Calculated properties

TiGeO4 (Pmn21) by r2SCAN meta-GGA → cell volume V 118.4 Å³, number of formula units Z 2
Ir₅SrGe₃ (Cmcm, no. 63) by r2SCAN meta-GGA → unit cell volume (Z = 4) 632.5 Å³
TlLi₂AsSe₃S (Cm, no. 8) by SevenNet-0 (machine-learned potential) (remark: doubtful: it relaxed to a cell whose proportions differ from the given one's by over 8%) → volume of the conventional unit cell 401.1 Å³, number of atoms in the cell 16, volume per atom 25.07 Å³
Hg₄TeSSe₂ (Pm, no. 6) by GGA-PBEsol → cell volume V 235.4 Å³, number of formula units Z 1
TaNb2N3 (P21/m) by GGA-PBEsol → unit cell volume (Z = 2) 126.1 Å³, volume per atom 10.51 Å³
AcLiTe₂ (Fm3̄m, no. 225) by r2SCAN+rVV10 → conventional cell volume (16 atoms) 492.3 Å³
cubic perovskite SrNbO3 (Pm-3m) by r2SCAN meta-GGA → cell volume (5 atoms) 65.85 Å³
Ti₃Ta₃CN₂ (P3m1, no. 156) by PET-OMAD-S (machine-learned potential) → volume of the conventional unit cell (Z = 1) 114.6 Å³
BaAu3Si (I4mm) by r2SCAN meta-GGA → volume of the unit cell 226.4 Å³, number of atoms in the cell 10
Sr3PtIn3Sn2 (P-62m) by GGA-PBEsol → conventional cell volume (Z = 1) 239.7 Å³
ordered LiIn₀.₇₅Ga₀.₂₅Se₂ (R3m, no. 160) by GGA-PBE → volume of the unit cell (hexagonal axes) 1263 Å³, number of atoms in the cell 48, volume per atom 26.30 Å³
Pt₂B (P6₃/mmc, no. 194) by HSE06 hybrid DFT → unit cell volume 75.91 Å³, number of atoms in the cell 6
WSiC₂ (R3m, no. 160) by PET-OMat-S (machine-learned potential) → volume of the unit cell (hexagonal axes, Z = 3) 140.5 Å³
rock-salt CdTe (Fm3̄m, no. 225) by PET-OMAD-S (machine-learned potential) → volume of the unit cell (8 atoms) 215.3 Å³
SnO₂ (P2₁/c, no. 14) by HSE06 hybrid DFT → unit-cell volume 213.7 Å³, number of atoms in the cell 18
Ni₂YNaF₈ (I422, no. 97) by PBE+U → cell volume V (Z = 2) 302.6 Å³
Fe6GaCd (P4/mmm) by r2SCAN meta-GGA → unit-cell volume 103.2 Å³, number of formula units Z 1, volume per atom 12.90 Å³
Cr₂Si (P3̄m1, no. 164) by PET-OMat-S (machine-learned potential) → unit cell volume 71.79 Å³, number of atoms in the cell 6
GaNiPdPt (Pmmm, no. 47) by GGA-PBEsol → cell volume V (Z = 1) 53.63 Å³
MoW₃S₂Se₆ (P3m1, no. 156) by rev-vdW-DF2 → unit cell volume 241.7 Å³, number of formula units Z 1
CsLi2ScBr6 (R-3) by r2SCAN meta-GGA → unit-cell volume (hexagonal axes) 1036 Å³, number of atoms in the cell 30
GaYF₆ (R3̄, no. 148) by GGA-PBEsol → unit cell volume (hexagonal axes) 387.1 Å³, number of atoms in the cell 24
La₆As₂P₃Se (C2/m, no. 12) by r2SCAN+rVV10 → cell volume (24 atoms) 679.0 Å³, volume per atom 28.29 Å³
Na3HClF (C2/m) by r2SCAN meta-GGA → cell volume V 393.7 Å³, number of formula units Z 4
TaTi₃C₂As₂ (P3m1, no. 156) by GGA-PBEsol → unit cell volume (8 atoms) 105.3 Å³, volume per atom 13.17 Å³
NiVEuAs₂ (I4̄m2, no. 119) by N12 → unit cell volume (10 atoms) 173.6 Å³
Mo₂WReO₁₂ (Imm2, no. 44) by GGA-PBEsol → volume of the unit cell (32 atoms) 437.5 Å³, volume per atom 13.67 Å³
SnInAg₁₀ (C2/m, no. 12) by PET-OMat-S (machine-learned potential) → unit cell volume (Z = 2) 449.2 Å³
Ta₂Se (C2/m, no. 12) by r2SCAN meta-GGA → conventional cell volume (72 atoms) 1480 Å³
LaSn2 (P-3m1) by PET-MAD-S 1.6 (machine-learned potential) (remark: doubtful: it relaxed to a cell whose proportions differ from the given one's by over 8%) → volume of the unit cell 90.68 Å³, number of formula units Z 1
ordered Hf₀.₂₅Zr₀.₇₅N (Pm3̄m, no. 221) by PET-OMAD-S (machine-learned potential) → volume of the conventional unit cell 93.34 Å³, number of atoms in the cell 8, volume per atom 11.67 Å³
Ir₂PdSi₂ (P3̄m1, no. 164) by HSE06 hybrid DFT → unit-cell volume (5 atoms) 71.40 Å³, volume per atom 14.28 Å³